DFT results

Task: estimate the r2SCAN with HSE06 band edges result for Li on Ca's site in breyite (CaSiO3) (P-1) (site 2i at 0.41 0.77 0.35, in the growth that favours it most).
Answer: E<sub>form</sub> (E<sub>F</sub> at midgap) 0.21 eV